Computed values

Crystal; Space group; System; Method; Remark; Result; observed
SrScO(BO3); Pnma; at 600 K; DFT-r2SCAN; -; "phonon thermal conductivity (κ_ph) 2.8 W m-1 K-1; lattice thermal conductivity κ_pure of isotopically pure material 2.9 W m-1 K-1; lattice thermal conductivity at a grain size of 100 nm 2.5 W m-1 K-1; thermal diffusivity of the lattice 0.96 mm²/s; C_V/V 2.91 MJ/(m³ K); anharmonic linewidth/frequency (heat-capacity-weighted, %) 4.5"; -
monoclinic Ta11Nb5; Pm; -; DFT-r2SCAN; -; "C11 269 GPa; C12 156 GPa; C13 157 GPa; C22 272 GPa; C23 158 GPa; C33 269 GPa"; -
(110) cubic Ni7Zn6Ge2 surface; Fd-3m; no spin; DFT-r2SCAN; -; E_surf 1.46 J m⁻²; -
(12-32) rhombohedral Ca4PdO6 surface; R-3c; -; r²SCAN+rVV10; -; E_surf 1.50 J m⁻²; -
tetragonal Bi4Ti3O12; I4/mmm; -; r²SCAN shifted to the HSE06 gap; -; "refractive index perpendicular to the c axis at 589 nm 2.64; index of refraction for c-polarized light (589 nm) 2.55"; Bi4Ti3O12 (phase not stated): refractive index 2.6725 (at 589 nm), refractive index 2.59 (single crystal)
monoclinic FePtSb4; P2/m; -; DFT-r2SCAN; -; mean energy for a set of vacant lattice sites 2.15 eV; -
orthorhombic Gd(SeO3)Cl; Pnma; -; r²SCAN shifted to the HSE06 gap; -; "long-wavelength index of refraction 1.78; high-frequency dielectric constant 3.15; 589 nm refractive index 1.80; zero-frequency electronic birefringence Δn(0) 0.090; birefringence value (Δn) at λ = 589 nm 0.097; Abbe number V_d 45"; -
triclinic CuMoO4; P-1; -; DFT-r2SCAN; -; average volume per atom 12.8 Å³/atom; -
orthorhombic Mn4Pd5Cu; Pmmm; -; DFT-r2SCAN; -; incompressibility 147 GPa; -
calcite-type SrCO3; R-3c; -; DFT-r2SCAN; -; "effective mass of holes in the a–b plane 2.9 m0; m_h* (∥ c) 6.4 m0"; -
monoclinic CsCdAsSe3; P21/c; germanium substituting for arsenic, in the growth that favours it most; r²SCAN+rVV10 with HSE06 band edges; -; "defect formation energy ΔH_D,q (q = +1, E_F = E_V) 0.18 eV; defect formation energy ΔH_D,q (q = 0, E_F = E_V) 0.76 eV; defect formation energy ΔH_D,q (q = -1, E_F = E_V) 2.11 eV"; -
Heusler LiAg2In; -; -; r²SCAN+SOC; The undoped crystal's own electrons and holes change the coefficient by 10 μV/K or more up to 10²¹ per cm³ at 300 K, up to 10²¹ at 600 K and up to 10²¹ at 900 K, and the second set's often at heavier doping and lower temperature too. Those values hang on the overlap, and on giving electrons and holes the same relaxation time. r2SCAN can close a real gap; "300 K conductivity-to-relaxation-time ratio (undoped) 1400 ×10¹⁸ per Ω m s; 600 K conductivity-to-relaxation-time ratio (undoped) 1400 ×10¹⁸ per Ω m s; 900 K conductivity-to-relaxation-time ratio (undoped) 1400 ×10¹⁸ per Ω m s"; -
orthorhombic ZnGa2GeN4; Pmn21; -; DFT-r2SCAN; -; calculated E_P at the smallest direct gap 6.67 eV; -
orthorhombic Y2Ga2GeSi; Amm2; -; DFT-r2SCAN; -; electronic DOS at the Fermi energy 0.29 per eV per atom; -
ScOsGe; P-62m; (11-21) surface, ending in OsGe over Sc and, on the other side, ending in 2 Ge over 2 Sc; DFT-r2SCAN; -; "avg. surface energy γ_s 1.90 J m⁻²; average isotropic surface stress (positive = tensile) 1.7 N/m"; -
rock-salt BaS; -; Schottky defect; RPA+ on HSE06's orbitals; not checked against measurements; E_f (infinitely separated, fully charged defects) 5.13 eV; -